Calculated properties

At the PBE+U level, Cr₂CaAs₂O₁₀ [#70] (remark: another spin order may be lower) shows a net moment of 4.00 μB/formula unit. According to r2SCAN, RuNaO₂F₂ [#114] has a net moment of 0.00 μB/formula unit. At the PBEsol+SOC level, Co₄RhRu [#12] (remark: another spin order may be lower) shows a net moment of 8.00 μB/formula unit. At the HSE06+D3 level, antiperovskite Ag₃SBr shows a net moment of 0.00 μB/formula unit. At the r2SCAN+U level, Ti2OF5 [Imm2] shows a net moment of 1.00 μB/formula unit. At the r2SCAN level, Y3NiAl3Si2 [P-62m] shows a net moment of 0.00 μB/formula unit. At the HSE06+D3 level, Cu₂GeTe₂S [#36] shows a net moment of 0.00 μB/formula unit. According to HSE06, YNaF₄ [#141] has a net moment of 0.00 μB/formula unit.